Calculated properties

Formula & Space group & Theory & Remark & Result \\
\hline
Ta8 Ti1 & I4/mmm, tetragonal & r2SCAN & - & unit cell volume 322.9 Å³; number of formula units Z 2; volume per atom 17.94 Å³ \\
Ge1 O4 Si1 & P-3m1, trigonal & SevenNet-0 (machine-learned potential) & - & unit-cell volume 229.4 Å³; number of formula units Z 2 \\
CuHfTiBi3 & Pmm2 & PBEsol & - & cell volume V (6 atoms) 131.3 Å³; volume per atom 21.88 Å³ \\
As1 P1 & P-3m1, trigonal & HSE06+D3(BJ) & doubtful: it relaxed to a cell whose proportions differ from the given one's by over 8% & unit-cell volume 80.99 Å³; number of formula units Z 2 \\
Ba2 Fe1 Mn1 Ni1 O10 Sm2 Zn1 & P-4m2, tetragonal & r2SCANh & - & volume of the unit cell (Z = 2) 467.3 Å³ \\
Ac2 Cs2 Pa1 Se6 & C2/m, monoclinic & r2SCAN+rVV10 & - & conventional cell volume 870.8 Å³; number of formula units Z 2 \\
Pt1 Ru2 W1 & P4/mmm, tetragonal & r2SCAN & - & cell volume V (4 atoms) 57.46 Å³ \\
Ca1 Pd4 Sn2 Zn1 & R-3m, rhombohedral & r2SCAN & - & unit cell volume (hexagonal axes) 439.4 Å³; number of formula units Z 3; volume per atom 18.31 Å³ \\